DFT results

Within r2SCAN+rVV10, C16H14N8S2 (P2_1/c, No. 14) is found to have a volume of 10.3 Å³/atom.

Within r²SCAN, GaScSiO5 (P-1, No. 2) is found to have a volume of 10.8 Å³/atom.

GaAl3P2As2 (P-1, No. 2) was studied in r²SCAN, where its volume equals 22.2 Å³/atom.

Within HSE, Sn3Pd2Co6Sb (Pmm2, No. 25) (remark: doubtful) is found to have a volume of 17.2 Å³/atom.

Within r2SCAN+U+rVV10, RbFe2AuBr8 (P-1) is found to have a volume of 31.7 Å³/atom.

Within r²SCAN, ZnCoSc (Imma, No. 74) is found to have a volume of 14.6 Å³/atom.

Within r²SCAN, D019 SnMg3 is found to have a volume of 22.2 Å³/atom.

Sc3LiCl8 (R-3m, No. 166) was studied in r2SCAN+rVV10, where its volume equals 22.5 Å³/atom.